Simulation summary

Crystal, Space group, Functional, Result
EuGe2-type SrGe2, -, r²SCAN, ħΩ_p 1.6 eV; square root of the mean-square Fermi velocity 0.51 ×10⁶ m/s; logarithmic average phonon frequency ω_log 13 meV; root-mean-square phonon energy ħω_2 weighted by electron–phonon coupling 17 meV; product λ⟨ω²⟩ of electron-phonon coupling strength and mean-square phonon energy 45 meV²; energy below which phonons contribute 50% of the EPC constant λ 15 meV
Zr3O, P6_322, r²SCAN, ħΩ_p 2.4 eV; square root of the mean-square Fermi velocity 0.22 ×10⁶ m/s; Fermi-level density of states g(E_F) summed over spin 0.88 per eV per atom; electron–phonon coupling constant λ 0.75; electron–phonon transport coupling constant λ_tr 0.77; median phonon energy weighted by α_tr²F(ω)/ω 18 meV
Cu2NiCa, R-3m, r²SCAN, Drude plasma frequency in the a direction 4.1 eV; ω_p (E ∥ c) 3.8 eV
HfRh4Zn2Al, P4/mmm, r²SCAN, ħΩ_p 4.0 eV; square root of the mean-square Fermi velocity 0.61 ×10⁶ m/s; logarithmic average phonon frequency ω_log 17 meV; root-mean-square phonon energy ħω_2 weighted by electron–phonon coupling 20 meV; product λ⟨ω²⟩ of electron-phonon coupling strength and mean-square phonon energy 45 meV²; energy below which phonons contribute 50% of the EPC constant λ 18 meV
CuTiSi, Pnma, r²SCAN, "Drude plasma frequency in the a direction 3.2 eV; ħω_p,b 2.3 eV; ω_p (E ∥ c) 2.4 eV"
famatinite Cu3SbS4, I-42m, PBEsol + spin-orbit coupling, ħΩ_p 1.8 eV; square root of the mean-square Fermi velocity 0.32 ×10⁶ m/s; logarithmic average phonon frequency ω_log 15 meV; root-mean-square phonon energy ħω_2 weighted by electron–phonon coupling 22 meV; product λ⟨ω²⟩ of electron-phonon coupling strength and mean-square phonon energy 120 meV²; energy below which phonons contribute 50% of the EPC constant λ 12 meV
CuPt2Sr2, Immm, PBEsol + spin-orbit coupling, "Drude plasma frequency in the a direction 3.7 eV; ħω_p,b 4.6 eV; ω_p (E ∥ c) 3.1 eV"
Sr2Pd4ZnSi3, P-4m2, r²SCAN, ħΩ_p 4.7 eV; square root of the mean-square Fermi velocity 0.57 ×10⁶ m/s; logarithmic average phonon frequency ω_log 10 meV; root-mean-square phonon energy ħω_2 weighted by electron–phonon coupling 17 meV; product λ⟨ω²⟩ of electron-phonon coupling strength and mean-square phonon energy 190 meV²; energy below which phonons contribute 50% of the EPC constant λ 9.3 meV
Sn2In3RhLa3, P-62m, PBEsol + spin-orbit coupling, Drude plasma frequency in the a direction 2.1 eV; ω_p (E ∥ c) 2.8 eV
Co2LaAs2, I4/mmm, GGA-PBEsol, plasma frequency of the majority-spin carriers 3.1 eV; Fermi-level DOS of majority-spin electrons 0.27 per eV per atom; e–ph coupling parameter λ_maj of majority-spin electrons 0.45; transport e-ph coupling strength of majority-spin electrons 0.42; ħω_p (minority spin) 2.2 eV; density of states at the Fermi energy in the minority spin channel 0.27 per eV per atom
Sc6YS8, Fm-3m, r²SCAN, ħΩ_p 4.4 eV; square root of the mean-square Fermi velocity 0.62 ×10⁶ m/s; Fermi-level density of states g(E_F) summed over spin 0.37 per eV per atom; electron–phonon coupling constant λ 0.43; electron–phonon transport coupling constant λ_tr 0.59; median phonon energy weighted by α_tr²F(ω)/ω 18 meV
PbCdYb, P-62m, r²SCAN, ħΩ_p 1.7 eV; square root of the mean-square Fermi velocity 0.29 ×10⁶ m/s; logarithmic average phonon frequency ω_log 6.3 meV; root-mean-square phonon energy ħω_2 weighted by electron–phonon coupling 8.3 meV; product λ⟨ω²⟩ of electron-phonon coupling strength and mean-square phonon energy 17 meV²; energy below which phonons contribute 50% of the EPC constant λ 6.9 meV